Calculated properties

crystal & symmetry & method & result \\
\hline
Al2Ga2InN5 & No. 8 & r²SCAN & volume of the unit cell 234.1 Å³; number of atoms in the cell 20 \\
V2ZrScSb2 & No. 107 & rev-vdW-DF2 & volume of the unit cell (Z = 2) 231.8 Å³ \\
Ti2WHfSi4 & No. 25 & MS-B86bl & volume of the unit cell (Z = 1) 123.6 Å³; volume per atom 15.45 Å³ \\
Cs3AlTe3 & P21/c & r²SCAN+rVV10 & volume of the unit cell 1241 Å³; number of formula units Z 4; volume per atom 44.32 Å³ \\